Simulation summary

## CuInAl3GaO8 (R3m)
DFT-PBEsol results
transverse sound velocity v_t of the polycrystalline aggregate: 3.231 km s⁻¹
Debye temperature derived from elastic moduli: 500.2 K

## YAlO3 (Imma)
DFT-PBEsol results
transverse sound velocity v_t of the polycrystalline aggregate: 4.379 km s⁻¹
Debye temperature derived from elastic moduli: 672.4 K
experiment: YAlO3 (perovskite structure, Pnma): transverse speed of sound = 4.57 km/s (polycrystal)